Computed values

According to DFT-HSE06, a Re-on-Mo substitution adjacent to a N-on-S substitution in 2H-molybdenum(IV) sulfide (space group P63/mmc) (remark: shallow levels aren't counted) has a charge state with the lowest formation energy at every EF in the gap of 0 e.
At the DFT-HSE06 level, a Sn-on-In substitution adjacent to a Si-on-Ga substitution in monoclinic indium gallium zinc oxide (InGaZnO4) (space group P2/m) (compositionally ordered alloy) (remark: shallow levels aren't counted) shows a charge state with the lowest formation energy at every EF in the gap of 2 e.
According to DFT-HSE06, the O interstitial adjacent to a C-on-Si substitution in zincblende SiGe (space group F-43m) (compositionally ordered alloy) (remark: C_Si–O_i(0) can rearrange into a lower defect; shallow levels aren't counted) has a charge state with the lowest formation energy at every EF in the gap of 0 e.
According to DFT-HSE06, Ge on C's site in C (space group Fd-3m) (remark: shallow levels aren't counted) has a charge state with the lowest formation energy at every EF in the gap of 0 e.